Computed values

According to r2SCAN, Sn-119 Mossbauer data on In-Sn compound InSn (space group Cmmm, no. 65) has a tin isomer shift referenced to SnO2 or CaSnO3 of 2.86 mm/s, a quadrupolar splitting for Sn of -0.46 mm/s, a principal EFG component Vzz at the Sn site of 5.51 ×10²¹ V/m² and a ηQ(Sn) of 0.27.
According to r2SCAN+rVV10, CoTe2I (space group P-1) has a ΔHf of -0.13 eV atom⁻¹.
According to r2SCAN, Ca3PtN (space group Pnma) has a reflectance at a wavelength of 450 nm of 39 %, a reflectance at a wavelength of 550 nm of 23 %, a reflectance at a wavelength of 633 nm of 27 % and a reflectance at a wavelength of 650 nm of 28 %.
According to r2SCAN+rVV10 with HSE06 band edges, Cs on the Cd site in CsHoCdTe3 (cesium holmium cadmium telluride) (space group Cmcm, no. 63) (growth conditions giving the lowest defect formation energy) has a formation energy at the VBM for charge state +1 of 2.36 eV and a formation energy at the VBM for charge state 0 of 2.76 eV.
At the r2SCAN level, the Fe-Cr compound Fe7Cr6 (space group R-3m, no. 166) (ε_biax = +1% in the (0001) plane) shows an average volume per atom of 13.0 A^3/atom.
At the r2SCAN level, the La-Mg-Pt compound La3MgPt (space group C2/m, no. 12) (remark: metallic, and in good metals electrons carry most of the heat) shows a Pugh's ductility index (B/G) of 4.23, a speed of sound (longitudinal) of 2.60 km s⁻¹, a S-wave velocity VS of 1.10 km s⁻¹, a Debye-averaged speed of sound of 1.25 km s⁻¹, a Debye temperature TD of 119 K and an amorphous limit of the lattice thermal conductivity of 0.27 W/m·K.
According to HSE06 + spin-orbit coupling, hole carriers in Ba4Bi2O (barium bismuth oxide) (space group P21/m, no. 11) has a Seebeck coefficient S at T = 600 K and doping concentration 1e+18 cm⁻³ of 516 μV/K, a Seebeck coefficient S at T = 600 K and doping concentration 1e+19 cm⁻³ of 328 μV/K, a Seebeck coefficient S at T = 600 K and doping concentration 1e+20 cm⁻³ of 160 μV/K and a Seebeck coefficient S at T = 600 K and doping concentration 1e+21 cm⁻³ of 39 μV/K.
According to PBEsol, a substitutional Bi impurity in copper (on 1 of 27 sublattice sites) (remark: doubtful) has a substitution energy E_sub of 1.75 eV.